SrAg₂Ge₂ (space group I4/mmm); r2SCAN (remark: without LO-TO splitting); top optical phonon 223 cm-1
BaTb2S4 (space group Pnma), interstitial S; r2SCAN+rVV10 with HSE06 band edges (remark: further charges may be stable); zero phonon line (hole capture at charge -2) 2.03 eV; relaxation energy (hole capture at charge -2) 0.88 eV; mean phonon energy (hole capture at charge -2) 27 meV; lower bound on the Huang Rhys factor (hole capture at charge -2) 32.4; classical barrier to nonradiative capture (hole capture at charge -2) 0.38 eV; emission peak if radiative (hole capture at charge -2) 1.15 eV